DFT results

Calculations on the (0001) SbO₂ surface in #187 with DFT-r2SCAN yield a surface ionization energy of 6.2 eV. Calculations on Y₄GaSbTe₂ in #10 with r²SCAN+rVV10 yield an electrons per atom (filled shells, Te 5p) of 4.6 and a band centre from the Fermi level (filled shells, Te 5p) of -3.78 eV. With DFT-r2SCAN, we obtain for Y₂AuGa₃ in #156 a volume of 21 Å³/atom. Calculations on langbeinite-type Rb₂Cd₂Be₃F₁₂ with DFT-r2SCAN yield a mean Bader charge (Rb) of 0.93 e, a mean Bader charge (Cd) of 1.55 e, a mean Bader charge (Be) of 1.78 e and a mean Bader charge (F) of -0.86 e. Calculations on YHfAl in P4/nmm with MACE-MPA-0 (machine-learned potential) yield a lowest optical phonon at the zone centre (negative if imaginary) of 69.33 cm⁻¹. Calculations on RbTl₃(SeO₄)₂ in #164 with DFT-r2SCAN yield a field gradient Vzz (Rb) of -4.87 ×10²¹ V/m², a field gradient's asymmetry (Rb) of 0.00, a quadrupole coupling size (Rb) of 15.7 MHz, a highest NQR line (Rb) of 7.85 MHz, a field gradient Vzz (Se) of -0.062 ×10²¹ V/m² and a field gradient's asymmetry (Se) of 0.00. Calculations on Sr2Pt3Al4Ge in P-4m2 with DFT-r2SCAN yield a states at Fermi level with spin-orbit coupling of 0.43 per eV per atom. Calculations on Cs₄KH₃F₂ in #71 with DFT-HSE06 yield a calculated band gap of 3.8 eV.